Simulation summary

Formula  Space group  Functional  Result
K2 O3 Th1  C2/m  DFT-r2SCAN  nearest-neighbour bond length d(Th–O) 2.34 Å; nearest-neighbour bond length d(K–O) 2.65 Å
P63/mmc Zr3Al3C5(0001) grown on I41/amd Sn(101)  -  r2SCAN+rVV10  work of separation 2.00 J m⁻²; minimum distance across the interface d_min 2.73 Å; Φ(Zr3Al3C5) − Φ(Sn) -1.32 eV
Na3As-type Li3P  -  GW (G0W0@r2SCAN)  calculated minimum direct band gap 3.25 eV; renormalisation factor Z at the valence-band maximum 0.76; quasiparticle residue at the bottom of the conduction band 0.79
CuNi2Te4  Fd-3m  DFT-r2SCAN  nearest-neighbour bond length d(Cu–Te) 2.54 Å; nearest-neighbour bond length d(Ni–Te) 2.59 Å